Simulation summary

formula & symmetry & theory & result \\
\hline
Ba3 S1 Te2 & P$\bar{3}$m1, No. 164 & PBEsol & lowest optical phonon frequency at Γ (imaginary shown as negative) 56.04 cm⁻¹; average linear CTE at 300 K 14.40 ppm/K; mode-averaged Grüneisen parameter at T = 300 K 1.468; C$_{p}$ at 300 K 149.52 J/(mol K); S_298.15 280.80 J/(mol K); orientationally averaged electronic relative permittivity ε$_{r}$,∞ 5.985 \\
As1 Ga1 Pt5 & P4/mmm, No. 123 & r2SCAN & hull distance 20 meV/atom; E$_{coh}$ 5.26 eV/atom; D(E$_{F}$) 0.16 per eV per atom; unenhanced Sommerfeld coefficient γ 2.66 mJ/(mol K²); mass density 16.88 g/cm3; ΔE$_{f}$ with SOC -0.343 eV/atom \\
B6 Rb1 & Pm$\bar{3}$m, No. 221 & r²SCAN, harmonic, at constant volume & harmonic heat capacity C$_{V}$ at 298 K (r2SCAN) 102.9 J/(mol K) \\
Ag1 Au2 Ba8 & C2/m, No. 12 & r2SCAN & hull distance 66 meV/atom; E$_{coh}$ 2.66 eV/atom; D(E$_{F}$) 0.98 per eV per atom; unenhanced Sommerfeld coefficient γ 25.5 mJ/(mol K²); mass density 5.42 g/cm3; ΔE$_{f}$ with SOC -0.303 eV/atom \\